formula	space group	theory	result
LaIr2Ga2	P4/nmm	r²SCAN	unit cell volume (10 atoms) 189.3 Å³
Cu5NbO4	#1	r²SCAN	unit cell volume 1026 Å³; number of formula units Z 8; volume per atom 12.83 Å³
Ni3GaP3	#25	r2SCAN+rVV10	unit cell volume 1156 Å³; number of atoms in the cell 77
C24H24F6PS16	#2	r2SCAN+rVV10	unit cell volume (71 atoms) 845.6 Å³
Sr2ScNpO6	#14	r2SCAN+U	unit cell volume 285.0 Å³; number of atoms in the cell 20; volume per atom 14.25 Å³
CaZrHf2O7	C2	HSE06	unit cell volume (Z = 2) 340.3 Å³; volume per atom 15.47 Å³
PbLaSbO6	#149	r²SCAN	unit cell volume (9 atoms) 134.2 Å³
Mo6RhPd	Pm-3	MACE-MPA-0 (machine-learned potential)	unit cell volume 124.4 Å³; number of atoms in the cell 8; volume per atom 15.55 Å³
Rb4TeSeS4	#8	r²SCAN	unit cell volume 644.4 Å³; number of formula units Z 2
SrCaTi2SnO8	#8	Hartree-Fock	unit cell volume (Z = 2) 352.5 Å³
Zn3(AsO4)2	#146	r²SCAN	unit cell volume (hexagonal axes, Z = 9) 1636 Å³
A15 Cr3Rh	-	r2SCAN-L	unit cell volume 97.24 Å³; number of formula units Z 2
SnB2O3Br2	#157	vdW-DF2	unit cell volume 146.4 Å³; number of atoms in the cell 8
BaSF	#12	HSE06	unit cell volume 274.2 Å³; number of atoms in the cell 12
Pd5Zn	P-62m	r2SCAN+D3(BJ)	unit cell volume 86.64 Å³; number of atoms in the cell 6
HfTiSiGe	P21/m	MACE-MPA-0 (machine-learned potential)	unit cell volume 132.5 Å³; number of formula units Z 2
spinel CdAl2S4	-	r2SCANh	unit cell volume (56 atoms) 1088 Å³
Al6SbPAs4	Cm	PET-MAD-S 1.6 (machine-learned potential)	unit cell volume 564.5 Å³; number of formula units Z 2
Mn2CoNiGe2	#26	r²SCAN	unit cell volume (12 atoms) 160.8 Å³
KBO2	#167	HSE06	unit cell volume (hexagonal axes) 1040 Å³; number of atoms in the cell 72
SC16 GaAs	Pa-3	bond-order (force field)	unit cell volume 330.6 Å³; number of formula units Z 8
CeSi	Pnma	revPBE	unit cell volume 190.3 Å³; number of formula units Z 4
Cu3Au-type PtCu3	-	rVV10	unit cell volume (Z = 1) 53.16 Å³
Ir2Si3	#194	r²SCAN	unit cell volume (Z = 2) 152.0 Å³